First-principles data

According to r²SCAN+rVV10, monoclinic AgPd2Te6 (space group C2/m) has a Fermi-level density of states g(E_F) in the presence of SOC of 0.45 per eV per atom. At the r²SCAN+rVV10 level, a potassium sulfide (110) (Fm-3m)/magnesium boron nitride (10-10) (P63/mmc) junction shows a work of separation (WoS) of 1.01 J m-2, a shortest nearest-neighbour distance across the interface of 2.42 Å and an interface dipole potential step ΔV of -0.655 eV. According to r²SCAN, monoclinic Ca2Pt2ZnIn3 (space group Cm) has an elastic stiffness C44 of 57.3 GPa, an elastic stiffness C55 of 31.1 GPa, an elastic stiffness C66 of 28.1 GPa, an elastic stiffness C15 of -3.8 GPa, an elastic stiffness C25 of -0.1 GPa and an elastic stiffness C35 of -5.8 GPa. According to r²SCAN, tetragonal LiBeAs (space group P4/nmm) has a Li-projected mean phonon frequency of 262 cm^-1, a Be-projected mean phonon frequency of 413 cm^-1 and an As-projected mean phonon frequency of 161 cm^-1.